Simulation summary

ordered W₀.₅Mo₀.₅O₂ in Cmmm was studied in r2SCAN+U, where its wavenumber of the softest optical phonon equals 84 cm-1.